First-principles data

According to r2SCAN, Mo2Rh5Pt (Amm2) has an electrons per atom (filled shells, Mo 4d) of 5.1, a band centre from the Fermi level (filled shells, Mo 4d) of -3.40 eV, an electrons per atom (filled shells, Rh 4d) of 8.2, a band centre from the Fermi level (filled shells, Rh 4d) of -3.33 eV, an electrons per atom (filled shells, Pt 5d) of 8.8 and a band centre from the Fermi level (filled shells, Pt 5d) of -4.49 eV.
According to r2SCAN+U+rVV10, CsTlWBr6 (No. 163) has an electrons per atom (filled shells, Cs 5p) of 6.0, a band centre from the valence band top (filled shells, Cs 5p) of -7.39 eV, an electrons per atom (filled shells, Tl 6s) of 2.0, a band centre from the valence band top (filled shells, Tl 6s) of -3.79 eV, an electrons per atom (filled shells, Tl 6p) of 0.8 and an electrons per atom (filled shells, W 5d) of 4.3.
At the r2SCAN+U level, Rb2MnP4O12 (P21/c) shows an electrons per atom (filled shells, O 2p) of 5.0 and a band centre from the valence band top (filled shells, O 2p) of -3.98 eV.
According to r2SCAN, Ni2PtGe (No. 140) has an electrons per atom (filled shells, Ni 3d) of 8.9, a band centre from the Fermi level (filled shells, Ni 3d) of -1.79 eV, an electrons per atom (filled shells, Pt 5d) of 9.0, a band centre from the Fermi level (filled shells, Pt 5d) of -4.08 eV, an electrons per atom (filled shells, Ge 4s) of 1.5 and a band centre from the Fermi level (filled shells, Ge 4s) of -9.80 eV.